DFT results

- Mg4AlSb (space group R-3m): SevenNet-0 (machine-learned potential) unit cell volume (hexagonal axes, Z = 3) 468.0 Å³